Computed values

ordered Zr$_{0.5}$Ti$_{0.5}$ (space group Amm2) by r²SCAN => unscreened Drude ħω_p 2.38 eV, minimum unscreened ħω_p over polarizations 2.12 eV, lowest bulk plasmon energy 9.49 eV, −Re(ε)/Im(ε) at a wavelength of 633 nm 0.09, α$_s$ (opaque sample) 37 %, luminous transmittance T$_{lum}$ for a 10 nm thin film 17 %
Mg$_8$Au$_2$In (space group Imm2) by r²SCAN => unscreened Drude ħω_p 5.71 eV, minimum unscreened ħω_p over polarizations 5.50 eV, lowest bulk plasmon energy 10.91 eV, −Re(ε)/Im(ε) at a wavelength of 633 nm 1.2, α$_s$ (opaque sample) 24 %, luminous transmittance T$_{lum}$ for a 10 nm thin film 19 %
TaRhAu$_2$ (space group Pmma) by r²SCAN => unscreened Drude ħω_p 3.49 eV, minimum unscreened ħω_p over polarizations 1.46 eV, lowest bulk plasmon energy 11.71 eV, α$_s$ (opaque sample) 42 %, luminous transmittance T$_{lum}$ for a 10 nm thin film 19 %, width of the hyperbolic region 0.00 eV
Sc$_8$Ge$_3$Se$_4$S (space group R-3m) by r²SCAN => unscreened Drude ħω_p 3.52 eV, minimum unscreened ħω_p over polarizations 3.40 eV, lowest bulk plasmon energy 17.73 eV, α$_s$ (opaque sample) 59 %, luminous transmittance T$_{lum}$ for a 10 nm thin film 37 %, width of the hyperbolic region 0.00 eV
Pd4AgS (space group C2/c) by r²SCAN => unscreened Drude ħω_p 3.61 eV, minimum unscreened ħω_p over polarizations 3.53 eV, −Re(ε)/Im(ε) at a wavelength of 633 nm 0.01, α$_s$ (opaque sample) 43 %, luminous transmittance T$_{lum}$ for a 10 nm thin film 25 %, width of the hyperbolic region 0.00 eV
Sc$_4$Ni$_2$Pt (space group R-3m) by r²SCAN => unscreened Drude ħω_p 3.48 eV, lowest bulk plasmon energy 12.43 eV, −Re(ε)/Im(ε) at a wavelength of 633 nm 0.04, α$_s$ (opaque sample) 46 %, luminous transmittance T$_{lum}$ for a 10 nm thin film 35 %, width of the hyperbolic region 0.00 eV
Ca$_2$LaN (space group P4/nmm) by r2SCAN+rVV10 => unscreened Drude ħω_p 2.97 eV, minimum unscreened ħω_p over polarizations 1.40 eV, lowest bulk plasmon energy 10.49 eV, −Re(ε)/Im(ε) at a wavelength of 633 nm 1.3, α$_s$ (opaque sample) 44 %, luminous transmittance T$_{lum}$ for a 10 nm thin film 69 %
YAgO (space group Cmce) by r²SCAN => unscreened Drude ħω_p 4.31 eV, minimum unscreened ħω_p over polarizations 1.77 eV, lowest bulk plasmon energy 12.89 eV, −Re(ε)/Im(ε) at a wavelength of 633 nm 0.11, α$_s$ (opaque sample) 47 %
Fe$_6$CN (space group R-3) by r²SCAN => unscreened Drude ħω_p 3.65 eV, lowest bulk plasmon energy 12.52 eV, α$_s$ (opaque sample) 43 %, luminous transmittance T$_{lum}$ for a 10 nm thin film 22 %, width of the hyperbolic region 0.00 eV, interband ε$_2$ averaged over 800–2500 nm 36
Pt$_3$In$_2$Si (space group Cmcm) by r²SCAN => unscreened Drude ħω_p 5.38 eV, minimum unscreened ħω_p over polarizations 4.48 eV, lowest bulk plasmon energy 12.57 eV, −Re(ε)/Im(ε) at a wavelength of 633 nm 0.25, α$_s$ (opaque sample) 38 %, luminous transmittance T$_{lum}$ for a 10 nm thin film 31 %
MgRh$_2$Ge (space group Fm-3m) by r²SCAN => unscreened Drude ħω_p 4.41 eV, lowest bulk plasmon energy 19.57 eV, α$_s$ (opaque sample) 49 %, luminous transmittance T$_{lum}$ for a 10 nm thin film 27 %, interband ε$_2$ averaged over 800–2500 nm 20
Ta2VIr (space group Fm-3m) by r²SCAN => unscreened Drude ħω_p 2.78 eV, lowest bulk plasmon energy 15.03 eV, −Re(ε)/Im(ε) at a wavelength of 633 nm 0.16, α$_s$ (opaque sample) 34 %, luminous transmittance T$_{lum}$ for a 10 nm thin film 12 %, interband ε$_2$ averaged over 800–2500 nm 63
LaCoGa$_2$ (space group Cmcm) by r²SCAN => unscreened Drude ħω_p 3.65 eV, lowest bulk plasmon energy 13.76 eV, α$_s$ (opaque sample) 43 %, luminous transmittance T$_{lum}$ for a 10 nm thin film 23 %, width of the hyperbolic region 0.00 eV, interband ε$_2$ averaged over 800–2500 nm 36
Mg$_4$IrPt$_3$ (space group P4/mmm) by r²SCAN => unscreened Drude ħω_p 5.72 eV, minimum unscreened ħω_p over polarizations 5.38 eV, lowest bulk plasmon energy 16.10 eV, −Re(ε)/Im(ε) at a wavelength of 633 nm 0.72, α$_s$ (opaque sample) 30 %, luminous transmittance T$_{lum}$ for a 10 nm thin film 25 %
La$_6$P$_5$F (space group C2/m) by r2SCAN+rVV10 => unscreened Drude ħω_p 3.36 eV, lowest bulk plasmon energy 1.22 eV, above-plasmon transparency window width 0.32 eV, α$_s$ (opaque sample) 65 %, luminous transmittance T$_{lum}$ for a 10 nm thin film 53 %, width of the hyperbolic region 0.00 eV
BiU$_2$N$_2$ (space group I4/mmm) by r²SCAN => unscreened Drude ħω_p 1.76 eV, lowest bulk plasmon energy 16.38 eV, α$_s$ (opaque sample) 55 %, luminous transmittance T$_{lum}$ for a 10 nm thin film 27 %, interband ε$_2$ averaged over 800–2500 nm 18